Calculated properties

PBEsol+DMFT run on FeIn5Ru4 [P4/mmm], at 5 GPa finished: linear specific heat coefficient γ = 57.73 mJ/(mol K²)
PBEsol+DMFT run on ScZrMn4 [F-43m] finished: linear specific heat coefficient γ = 49.356 mJ/(mol K²)
PBEsol+DMFT run on Al2MoW [Pm] finished: linear specific heat coefficient γ = 5.088 mJ/(mol K²)
PBEsol+DMFT run on K2PdS2 [Immm], (100) surface plane, 9.0 Å thick finished: linear specific heat coefficient γ = 2.245 mJ/(mol K²)